First-principles data

compound	symmetry	method	longitudinal elastic wave velocity of the polycrystalline aggregate [km s⁻¹]	shear-wave speed in the polycrystal [km s⁻¹]	elastic Debye temperature [K]
Y2AsO	Pmmn	r2SCAN+rVV10, from the elastic constants	5.51	3.11	369
monoclinic Ag<sub>3</sub>VO<sub>4</sub>	-	r2SCAN, from the elastic constants	3.75	1.45	197
tetragonal copper zinc tin antimonide CuZn<sub>15</sub>Sn<sub>16</sub>Sb<sub>32</sub>	P-4	r2SCAN, from the elastic constants	3.77	2.07	216